At the DFT-r2SCAN level, SrAg2F8 in I422 shows an isochoric heat capacity (50 K) of 68 J/(mol K), an isochoric heat capacity (100 K) of 134 J/(mol K), an isochoric heat capacity (200 K) of 202 J/(mol K), an isochoric heat capacity (298 K) of 233 J/(mol K), an isochoric heat capacity (600 K) of 262 J/(mol K) and an isochoric heat capacity (1000 K) of 270 J/(mol K).
According to DFT-r2SCAN, MnIrCuGa in F-43m has an energy above hull of 17 meV/atom, a cohesive energy of 4.61 eV/atom, a states at Fermi level of 0.31 per eV per atom, an unenhanced Sommerfeld coefficient of 2.92 mJ/(mol K²), a density of 11.67 g/cm³ and a formation energy with spin-orbit coupling of -0.326 eV/atom.
According to DFT-r2SCAN, HfPd8 in I4/mmm has an energy above hull of 0.0 meV/atom, a cohesive energy of 4.80 eV/atom, a states at Fermi level of 0.82 per eV per atom, an unenhanced Sommerfeld coefficient of 17.37 mJ/(mol K²), a density of 12.4 g/cm³ and a formation energy with spin-orbit coupling of -0.452 eV/atom.
At the DFT-r2SCAN level, PtTiO4 in I41md shows a vibrational entropy (50 K) of 4.8 J/(mol K), a vibrational entropy (100 K) of 21.0 J/(mol K), a vibrational entropy (200 K) of 62.4 J/(mol K), a vibrational entropy (298 K) of 100.8 J/(mol K), a vibrational entropy (600 K) of 187.8 J/(mol K) and a vibrational entropy (1000 K) of 259.8 J/(mol K).
At the DFT-r2SCAN level, Ir2S3 in Pbcn shows an isochoric heat capacity (50 K) of 17.0 J/(mol K), an isochoric heat capacity (100 K) of 47.0 J/(mol K), an isochoric heat capacity (200 K) of 88.5 J/(mol K), an isochoric heat capacity (298 K) of 105.5 J/(mol K), an isochoric heat capacity (600 K) of 119.5 J/(mol K) and an isochoric heat capacity (1000 K) of 123.0 J/(mol K). In experiments on Ir2S3 (Pbcn), the heat capacity is 26.122 cal/(mol K) (298 K).
According to r²SCAN, harmonic, MgRhIn in P42/mmc (at: M) has a ratio of the lowest phonon gap's upper edge to its lower (1 if there is no gap) by r2SCAN of 1.19, a zero-point energy by r2SCAN of 30.8 meV per atom, a vibrational entropy at 298 K by r2SCAN of 102.6 J/(mol K) and a lowest phonon at M (negative if imaginary) by r2SCAN of 24 cm⁻¹.
According to DFT-r2SCAN, LaPd2SnSb in P4/nmm has an energy above hull of 5 meV/atom, a cohesive energy of 4.54 eV/atom, a states at Fermi level of 0.37 per eV per atom, an unenhanced Sommerfeld coefficient of 4.40 mJ/(mol K²), a density of 8.68 g/cm³ and a formation energy with spin-orbit coupling of -0.953 eV/atom.
According to DFT-r2SCAN, Sc8P3Te3Se in R-3m has an energy above hull of 78 meV/atom, a cohesive energy of 4.91 eV/atom, a states at Fermi level of 0.46 per eV per atom, an unenhanced Sommerfeld coefficient of 16.4 mJ/(mol K²), a density of 4.47 g/cm³ and a formation energy with spin-orbit coupling of -1.461 eV/atom.